1. OsCs2O5 in Fmm2: r2SCAN+SOC valence-band spin splitting 0.00 meV, spin splitting of the conduction band 21 meV, SOC-induced spin-splitting parameter α (conduction band) 0.12 eV Å
2. Ba(C2H2O4)(C2O4)·2H2O in C2/c: r2SCAN+SOC valence-band spin splitting 0.00 meV, k-linear spin-splitting coefficient of the valence band 0.00 eV Å, spin splitting of the conduction band 0.00 meV, SOC-induced spin-splitting parameter α (conduction band) 0.00 eV Å